First-principles data

With DFT (r2SCAN), we obtain for an O substitutional on P adjacent to a S substitutional on P in zinc-blende InP a binding energy for O_P^{1+} + S_P^{1+} ⇌ (O_P-S_P)^{2+} (energy cost of separating the pair) of -0.25 eV.
With DFT (r2SCAN), we obtain for Cu2Ga2Ni2Pt (C2/m) (remark: metallic, and in good metals electrons carry most of the heat) a B/G ratio of 3.15, a longitudinal sound velocity of 4.80 km s⁻¹, a shear-wave speed cs of 2.27 km s⁻¹, a Debye-averaged speed of sound of 2.55 km s⁻¹, a TD of 327 K and a theoretical minimum κL of 0.96 W m⁻¹ K⁻¹.
With DFT (r2SCAN), we obtain for Y3Mg2C (Cmmm) an ε″ (interband, 3 eV) of 9.5 and an ε″ (interband, 5 eV) of 4.2.
With hybrid DFT (HSE06), we obtain for Pb2S6ScU (P2_1/c) a calculated Eg^dir of 1.95 eV.
Measurements on CdS (P63mc) find a defect level below the conduction band of 32.7 meV (for Cl, donor) and a defect level below the conduction band of 0.03 eV (single crystal, for Cl, donor). With r²SCAN with HSE06 band edges, we obtain for a Cl substitutional on S in NaCl-type CdS (remark: Its formation energy is below zero at every Fermi level, so either the crystal takes up this defect in bulk, or a competing phase that would limit it isn't listed) a (1+/0) donor level above the valence band of 1.23 eV and a (1+/0) donor level below the conduction band of 0.00 eV.
With r²SCAN+rVV10, we obtain for cubic RbF(100) on monoclinic Ba2ZnO3(001) a W_sep of 0.647 J/m^2, a shortest interatomic distance across the interface of 2.60 angstrom and an interface dipole Δ of -2.00 eV.
With DFT (r2SCAN), we obtain for YZrGe (P4/nmm) a product of resistivity and electron mean free path along the least favourable axis of 44.4 ×10⁻¹⁶ Ω m².
Calculations on Cd4PbS5 (Imm2) with DFT (r2SCAN) yield a directionally averaged hole effective mass (harmonic mean) of 2.561 mₑ.